Computed values

PET-OMAD-S (machine-learned potential) gives ordered Si0.5Ge0.25Sn0.25 (Cm, No. 8) a unit cell volume (16 atoms) of 382.4 Å³ and a volume per atom of 23.90 Å³.
PET-MAD-S 1.6 (machine-learned potential) predicts that InAl3P2Sb2 (R3m) has a unit cell volume (hexagonal axes) of 626.1 Å³ and a number of atoms in the cell of 24.
DFT-r2SCAN predicts that Sr3Ni4As4 (Immm, No. 71) has a unit cell volume (Z = 2) of 426.6 Å³ and a volume per atom of 19.39 Å³.
HISS predicts that CuAsS (P-3m1, No. 164) has a unit cell volume of 115.8 Å³ and a number of atoms in the cell of 6.
r2SCAN+D3(BJ)-ATM gives Rb2HOCl (P2_1/m, No. 11) a unit cell volume (10 atoms) of 236.6 Å³ and a volume per atom of 23.66 Å³.
DFT-r2SCAN gives Th4Ge3 (R-3m, No. 166) a unit cell volume (hexagonal axes, Z = 3) of 633.1 Å³.
DFT-PBEsol gives V3W (P4/mmm) a unit cell volume of 54.50 Å³ and a number of atoms in the cell of 4.
DFT-r2SCAN predicts that BaAg2SnSe4 (I-42m, No. 121) has a unit cell volume (16 atoms) of 453.5 Å³.
DFT (LDA) gives K2OsO2Br2Cl2 (Fmmm) a unit cell volume (Z = 4) of 803.1 Å³ and a volume per atom of 22.31 Å³.
DFT-r2SCAN gives BaZrN2 (I-42d, No. 122) a unit cell volume of 311.0 Å³, a number of formula units Z of 4 and a volume per atom of 19.44 Å³.
DFT-r2SCAN predicts that K2Ga2As2O7 (Imm2, No. 44) has a unit cell volume of 467.7 Å³ and a number of formula units Z of 2.
DFT-r2SCAN gives GaTi3N3 (P4/nmm) a unit cell volume (14 atoms) of 157.1 Å³ and a volume per atom of 11.22 Å³.